DFT results

InNV<sub>2</sub> (space group P6<sub>3</sub>/mmc) by PBEsol+DMFT → Sommerfeld coefficient γ 9.240 mJ/(mol K²)